Simulation summary

Hf2Rh5Ga (Pbam)
functional: DFT-r2SCAN
total magnetic moment per atom: 0.00 μB per atom

BaSr2Al2Sb4 (C2/m, monoclinic)
functional: r2SCAN+rVV10
volume-specific absorption cross-section σ_abs/V of a small sphere in H₂O (400–700 nm): 9.0 μm²/μm³
volume-specific absorption cross-section σ_abs/V of a small sphere in H₂O (700–1350 nm): 1.8 μm²/μm³

CaMn2O4 (Cmcm, orthorhombic)
functional: DFT-HSE06
computed band gap: 1.63 eV

CdPb7Te8 (R3m)
functional: DFT-r2SCAN
density: 6.012 g/cm3
mean NN distance: 3.019 Å
unit cell dimension a: 4.519 Å
unit-cell edge length c: 121.1 Å
mean distance d_avg of the 4 nearest atoms from the Pb site: 3.195 Å

CuTiF6 (P2/c, monoclinic)
functional: r2SCAN+U+rVV10
total magnetic moment per atom: 0.00 μB per atom

Ba3Sr2Mg3 (Immm, orthorhombic)
functional: DFT-r2SCAN
plasma energy: 2.37 eV
rms electron group velocity at E_F: 3.96 ×10⁵ m/s
interconnect figure of merit ρλ: 37.2 ×10⁻¹⁶ Ω m²
minimum plasma frequency: 1.70 eV
Drude plasma energy (maximum over directions): 3.09 eV
product of resistivity and electron mean free path along the most favourable axis: 23.8 ×10⁻¹⁶ Ω m²

ZrPtGa5 (P4/mmm, tetragonal)
functional: DFT-r2SCAN
real dielectric function ε_1(633 nm): -2.8
imaginary part of the dielectric constant at a wavelength of 633 nm: 21

La4Zn2Al (R-3m)
functional: DFT-r2SCAN
total magnetic moment per atom: 0.00 μB per atom

AgZnAlF6 (P-31c), electrons
functional: r2SCAN + spin-orbit coupling
peak thermoelectric power factor per relaxation time at room temperature: 3.0 ×10¹⁰ W/(m K² s)
peak thermoelectric power factor per relaxation time at 900 K: 17 ×10¹⁰ W/(m K² s)

LaRhGeSi2 (I4mm, tetragonal)
functional: DFT-r2SCAN
La 5d orbital occupancy per atom: 2.2
lanthanum 5d band centre (filled states only, Fermi level at zero): -3.26 eV
La 4f orbital occupancy per atom: 0.2
lanthanum 4f band centre (filled states only, Fermi level at zero): -1.90 eV
Rh 4d orbital occupancy per atom: 8.4
rhodium 4d band centre (filled states only, Fermi level at zero): -3.49 eV

SmMgPO (R-3m)
functional: DFT-PBEsol
total magnetic moment per atom: 1.25 μB per atom

LiTl2CuSe4 (I-4, tetragonal)
functional: r2SCAN+rVV10
lithium phonon band centre: 338 1/cm
thallium phonon band centre: 76 1/cm
copper phonon band centre: 122 1/cm
selenium phonon band centre: 139 1/cm

PbSi2CGe2 (P3m1, trigonal), biaxially strained by +2% in the (11-20) plane
functional: r2SCAN+rVV10
average volume per atom: 20.8 Å^3/atom

CuScO2(10-10) (P63/mmc)/AgScO2(0001) (R-3m) stack
functional: r2SCAN+rVV10 with HSE06 band edges
valence band offset of CuScO2 with respect to AgScO2: -1.70 eV
conduction band offset of CuScO2 with respect to AgScO2: -1.57 eV

α-MgH2 (P42/mnm, tetragonal)
functional: DFT-r2SCAN
H quadrupolar coupling magnitude: 0.038 MHz
highest nuclear quadrupole resonance frequency of hydrogen: 0.034 MHz

Li3At2Cl (Imm2, orthorhombic)
functional: r2SCAN+rVV10
average volume per atom: 29.6 Å^3/atom

SnZrSi2O7 (C2, monoclinic)
functional: MACE-MPA-0 (machine-learned potential)
E_form: -2.79 eV atom⁻¹

Pm-3m RuAl(110) on Ia-3 La2O3(110)
functional: r2SCAN+rVV10
closest atomic contact across the interface: 1.77 Å
potential step due to the interface dipole: 2.54 eV

La3AmZr4O14 (R-3m, rhombohedral)
functional: DFT-r2SCAN
EFG tensor eigenvalue V_zz for La: -14.5 ×10²¹ V/m²
EFG asymmetry (La): 0.02
La quadrupolar coupling magnitude: 72.0 MHz
highest nuclear quadrupole resonance frequency of lanthanum: 15.4 MHz

K4AgPO4 (P21/m, monoclinic)
functional: TASK
computed direct–fundamental bandgap difference (TASK): 0.69 eV

Hf9N8Te8 (Pm)
functional: DFT-r2SCAN
E_form: -1.37 eV atom⁻¹

CaLa4Y (P4/mmm)
functional: DFT-r2SCAN
slope of ln(magnetic moment) vs. ln(volume): 1.94
hydrostatic bulk modulus: 23.8 GPa

YSc2MgPt2 (P-3m1, trigonal)
functional: DFT-r2SCAN
EFG tensor eigenvalue V_zz for Y: -3.45 ×10²¹ V/m²
EFG asymmetry (Y): 0.00
EFG tensor eigenvalue V_zz for Sc: 1.81 ×10²¹ V/m²
EFG asymmetry (Sc): 0.00
Sc quadrupolar coupling magnitude: 9.62 MHz
highest nuclear quadrupole resonance frequency of scandium: 2.06 MHz

orthorhombic NaBF4
functional: r2SCAN-L
computed minimum direct band gap: 8.556 eV